We ran DFT-r2SCAN on NaLi₂CrF₆ in No. 148 and found that its atomic volume is 10.9 Å³/atom.

We ran r2SCAN+rVV10 on ordered InSb₀.₂₅As₀.₇₅ in No. 215 and found that its PDOS(EF) of indium 5s orbitals per eV per atom of In is 0.00, its PDOS(EF) of indium 5p orbitals per eV per atom of In is 0.00, its PDOS(EF) of antimony 5s orbitals per eV per atom of Sb is 0.00, its PDOS(EF) of antimony 5p orbitals per eV per atom of Sb is 0.004, its PDOS(EF) of arsenic 4s orbitals per eV per atom of As is 0.00 and its PDOS(EF) of arsenic 4p orbitals per eV per atom of As is 0.003.

We ran DFT-r2SCAN on LiSr₃NbO₆ in No. 167 and found that its frequency of the highest phonon mode is 733 cm^-1, its mean phonon frequency is 283 cm^-1, its Debye temperature θD from the average phonon frequency is 543 K, its largest gap in the phonon spectrum is 40 cm^-1, its ZPVE is 52.6 meV/atom and its specific heat at constant volume at 298 K is 0.498 J/(g K).

When the point defect Eu_Ca in Sr₃CaHf₄O₁₂ in No. 6 (under the most favorable growth conditions for the defect) is calculated with r2SCAN with HSE06 band edges (remark: Its formation energy is below zero at every Fermi level, so either the crystal takes up this defect in bulk, or a competing phase that would limit it isn't listed), the defect formation energy at the valence band maximum (q = +1) is -3.23 eV and the defect formation energy at the valence band maximum (q = 0) is -0.18 eV.

We ran DFT-r2SCAN on wollastonite-2M (calcium metasilicate) and found that its ε∞ is 2.71, its ionic contribution to the dielectric constant is 4.30, its RI is 1.65, its double refraction is 0.015, its sub-bandgap reflectance is 0.060 and its electronic polarizability volume is 5.73 Å³ per formula unit. When it is measured, the refractive index is 1.63 (wollastonite, monoclinic, at 589 nm, mean index, natural mineral) and the size of the birefringence is 0.015 (wollastonite, monoclinic, at 589 nm, mean value, natural mineral).

When Sr2IrP in Amm2 is calculated with r2SCAN+rVV10, the electric field gradient Vzz at P is -2.11 ×10²¹ V/m² and the P quadrupolar asymmetry parameter ηQ is 0.47.

When tristrontium silicate (Sr₃SiO₅) in No. 130 is calculated with DFT-r2SCAN, the average frequency weighted by the Sr partial VDOS is 139 cm^-1, the average frequency weighted by the Si partial VDOS is 592 cm^-1 and the average frequency weighted by the O partial VDOS is 409 cm^-1.

When InB₄Sb₅ in No. 44 is calculated with DFT-PBEsol, the atomic volume is 20.1 Å³/atom.

When HfPdPtGa in F-43m is calculated with DFT-r2SCAN, the interband contribution to ε2 at 3 eV is 10 and the interband contribution to ε2 at 5 eV is 11.

We ran DFT-r2SCAN on Y₃In₃HfSe₈ in No. 166 and found that its r2SCAN Eg w/o SOC is 0.34 eV.

When In2Al3As3Sb2 in Imm2 is calculated with DFT-PBEsol, the hole effective mass (harmonic mean over directions) is 0.102 m_0, the modulus of rigidity (Hill average) is 28.97 GPa, the aggregate Young's modulus Y (VRH) is 74.45 GPa, the Poisson's ratio from the Hill-averaged bulk and shear moduli is 0.285 and the empirically estimated Vickers hardness is 4.374 GPa.

When double perovskite Ca₂LuNbO₆ is calculated with DFT-r2SCAN, the energy above the hull (EAH) is 0.0 meV/atom, the energy of cohesion is 6.60 eV per atom and the ρ is 5.77 g cm⁻³.